Calculated properties

amorphous Dy0.7La0.3O1.5 on 4H-SiC was studied in dielectric-dependent PBE0 (remark: a learned potential made the glass; 4f levels left out), where its theoretical insulator gap equals 5.469 eV.